DFT results

[r2SCAN] cubic TiTaCrRh (space group F-43m, cubic): volume-normalized absorption cross section of a small nanosphere in water (400–700 nm) = 8.8 μm²/μm³, volume-normalized absorption cross section of a small nanosphere in water (700–1350 nm) = 3.0 μm²/μm³
[r2SCAN] rhombohedral SrNi2Ir (space group R3m, rhombohedral): volume-normalized absorption cross section of a small nanosphere in water (400–700 nm) = 14 μm²/μm³, volume-normalized absorption cross section of a small nanosphere in water (700–1350 nm) = 2.8 μm²/μm³
[r2SCAN] monoclinic Sc2IrSi (space group P2_1/m, monoclinic): volume-normalized absorption cross section of a small nanosphere in water (400–700 nm) = 15 μm²/μm³, volume-normalized absorption cross section of a small nanosphere in water (700–1350 nm) = 4.9 μm²/μm³
[r2SCAN] tetragonal TiVCo2 (space group P4/mmm, tetragonal): volume-normalized absorption cross section of a small nanosphere in water (400–700 nm) = 7.2 μm²/μm³, volume-normalized absorption cross section of a small nanosphere in water (700–1350 nm) = 4.3 μm²/μm³
[r2SCAN] CuZn2GeSe4 (space group I-42m): volume-normalized absorption cross section of a small nanosphere in water (400–700 nm) = 7.0 μm²/μm³, volume-normalized absorption cross section of a small nanosphere in water (700–1350 nm) = 4.7 μm²/μm³
[r2SCAN] trigonal Mg2Ti4CN (space group P-3m1, trigonal): volume-normalized absorption cross section of a small nanosphere in water (400–700 nm) = 18 μm²/μm³, volume-normalized absorption cross section of a small nanosphere in water (700–1350 nm) = 6.4 μm²/μm³
[r2SCAN] tetragonal NbRh5Zn4 (space group P4/mmm, tetragonal): volume-normalized absorption cross section of a small nanosphere in water (400–700 nm) = 14 μm²/μm³, volume-normalized absorption cross section of a small nanosphere in water (700–1350 nm) = 5.9 μm²/μm³
[r2SCAN] cubic MgZrNiRh (space group F-43m, cubic): volume-normalized absorption cross section of a small nanosphere in water (400–700 nm) = 14 μm²/μm³, volume-normalized absorption cross section of a small nanosphere in water (700–1350 nm) = 9.8 μm²/μm³
[r2SCAN] monoclinic Sc3Zr2TiN6 (space group C2/m, monoclinic): volume-normalized absorption cross section of a small nanosphere in water (400–700 nm) = 34 μm²/μm³, volume-normalized absorption cross section of a small nanosphere in water (700–1350 nm) = 8.0 μm²/μm³
[r2SCAN] hexagonal Sc3Ni2PdGa3 (space group P-62m, hexagonal): volume-normalized absorption cross section of a small nanosphere in water (400–700 nm) = 14 μm²/μm³, volume-normalized absorption cross section of a small nanosphere in water (700–1350 nm) = 5.8 μm²/μm³
[r2SCAN] orthorhombic Ni3Pd2Ga8 (space group Cmmm, orthorhombic): volume-normalized absorption cross section of a small nanosphere in water (400–700 nm) = 20 μm²/μm³, volume-normalized absorption cross section of a small nanosphere in water (700–1350 nm) = 4.2 μm²/μm³
[r2SCAN] tetragonal Mg2ZrZn (space group P4mm, tetragonal): volume-normalized absorption cross section of a small nanosphere in water (400–700 nm) = 11 μm²/μm³, volume-normalized absorption cross section of a small nanosphere in water (700–1350 nm) = 4.9 μm²/μm³
[r²SCAN+rVV10] orthorhombic TlAg2AsSe4 (space group I222, orthorhombic): volume-normalized absorption cross section of a small nanosphere in water (400–700 nm) = 7.1 μm²/μm³, volume-normalized absorption cross section of a small nanosphere in water (700–1350 nm) = 1.4 μm²/μm³
[r2SCAN] tetragonal LaPt2GaSi (space group P4/nmm, tetragonal): volume-normalized absorption cross section of a small nanosphere in water (400–700 nm) = 21 μm²/μm³, volume-normalized absorption cross section of a small nanosphere in water (700–1350 nm) = 6.1 μm²/μm³
[r2SCAN] tetragonal LaCo2B2C (space group I4/mmm, tetragonal): volume-normalized absorption cross section of a small nanosphere in water (400–700 nm) = 17 μm²/μm³, volume-normalized absorption cross section of a small nanosphere in water (700–1350 nm) = 4.5 μm²/μm³
[r2SCAN] rhombohedral AuSb2As (space group R-3m, rhombohedral): volume-normalized absorption cross section of a small nanosphere in water (400–700 nm) = 4.6 μm²/μm³, volume-normalized absorption cross section of a small nanosphere in water (700–1350 nm) = 0.98 μm²/μm³
[r²SCAN+rVV10] hexagonal La3HfSb5 (space group P6_3/mcm, hexagonal): volume-normalized absorption cross section of a small nanosphere in water (400–700 nm) = 12 μm²/μm³, volume-normalized absorption cross section of a small nanosphere in water (700–1350 nm) = 4.6 μm²/μm³
[r2SCAN] orthorhombic MgNiSn2 (space group Cmmm, orthorhombic): volume-normalized absorption cross section of a small nanosphere in water (400–700 nm) = 11 μm²/μm³, volume-normalized absorption cross section of a small nanosphere in water (700–1350 nm) = 5.2 μm²/μm³
[r2SCAN] tetragonal BaZn2Ga2 (space group I4/mmm, tetragonal): volume-normalized absorption cross section of a small nanosphere in water (400–700 nm) = 15 μm²/μm³, volume-normalized absorption cross section of a small nanosphere in water (700–1350 nm) = 8.1 μm²/μm³
[r²SCAN+rVV10] CsScCl3 (space group P63/mmc): volume-normalized absorption cross section of a small nanosphere in water (400–700 nm) = 1.8 μm²/μm³, volume-normalized absorption cross section of a small nanosphere in water (700–1350 nm) = 17 μm²/μm³
[r2SCAN] tetragonal Ca2Au4Ga3Sb (space group P-4m2, tetragonal): volume-normalized absorption cross section of a small nanosphere in water (400–700 nm) = 22 μm²/μm³, volume-normalized absorption cross section of a small nanosphere in water (700–1350 nm) = 4.7 μm²/μm³
[r2SCAN] tetragonal Ti2Cd (space group I4/mmm, tetragonal): volume-normalized absorption cross section of a small nanosphere in water (400–700 nm) = 14 μm²/μm³, volume-normalized absorption cross section of a small nanosphere in water (700–1350 nm) = 3.9 μm²/μm³
[r2SCAN] tetragonal RhCuSn4 (space group I4/mcm, tetragonal): volume-normalized absorption cross section of a small nanosphere in water (400–700 nm) = 11 μm²/μm³, volume-normalized absorption cross section of a small nanosphere in water (700–1350 nm) = 2.9 μm²/μm³
[r2SCAN] tetragonal V4Fe3Ru (space group P4/mmm, tetragonal): volume-normalized absorption cross section of a small nanosphere in water (400–700 nm) = 9.4 μm²/μm³, volume-normalized absorption cross section of a small nanosphere in water (700–1350 nm) = 5.0 μm²/μm³
[r2SCAN] tetragonal MnPtAu2 (space group P4/mmm, tetragonal): volume-normalized absorption cross section of a small nanosphere in water (400–700 nm) = 14 μm²/μm³, volume-normalized absorption cross section of a small nanosphere in water (700–1350 nm) = 3.3 μm²/μm³
[r2SCAN] hexagonal Hf2CrB6 (space group P6/mmm, hexagonal): volume-normalized absorption cross section of a small nanosphere in water (400–700 nm) = 13 μm²/μm³, volume-normalized absorption cross section of a small nanosphere in water (700–1350 nm) = 6.2 μm²/μm³
[r2SCAN] C15 TiFe2: volume-normalized absorption cross section of a small nanosphere in water (400–700 nm) = 13 μm²/μm³, volume-normalized absorption cross section of a small nanosphere in water (700–1350 nm) = 3.3 μm²/μm³
[r2SCAN] tetragonal Hf2Pd3Au (space group P4mm, tetragonal): volume-normalized absorption cross section of a small nanosphere in water (400–700 nm) = 9.9 μm²/μm³, volume-normalized absorption cross section of a small nanosphere in water (700–1350 nm) = 9.7 μm²/μm³
[r2SCAN] tetragonal ordered Hf0.5Zr0.5Al (space group P4/mmm, tetragonal): volume-normalized absorption cross section of a small nanosphere in water (400–700 nm) = 15 μm²/μm³, volume-normalized absorption cross section of a small nanosphere in water (700–1350 nm) = 7.1 μm²/μm³
[r2SCAN] monoclinic Ca2HfTaP4 (space group P2/m, monoclinic): volume-normalized absorption cross section of a small nanosphere in water (400–700 nm) = 16 μm²/μm³, volume-normalized absorption cross section of a small nanosphere in water (700–1350 nm) = 7.2 μm²/μm³
[r2SCAN] hexagonal Ta3B2As (space group P6_3/mmc, hexagonal): volume-normalized absorption cross section of a small nanosphere in water (400–700 nm) = 11 μm²/μm³, volume-normalized absorption cross section of a small nanosphere in water (700–1350 nm) = 4.7 μm²/μm³
[r2SCAN] monoclinic YAu8In2 (space group C2/m, monoclinic): volume-normalized absorption cross section of a small nanosphere in water (400–700 nm) = 19 μm²/μm³, volume-normalized absorption cross section of a small nanosphere in water (700–1350 nm) = 2.8 μm²/μm³